Within r2SCAN, intermetallic Ta$_{6}$RhAu [Pm$\bar{3}$, no. 200] is found to have a ratio of the second-greatest to the greatest of the three principal plasma energies of 1, a share of sunlight that a flat surface absorbs of 34 %, a transmittance of daylight through a film 10 nm thick of 12 %, a plasmonic quality −ε1/ε2 at 633 nm of 0.03, a reflectance at 633 nm of 63 % and a contrast of the reflectance between polarisations at 633 nm of 0 points.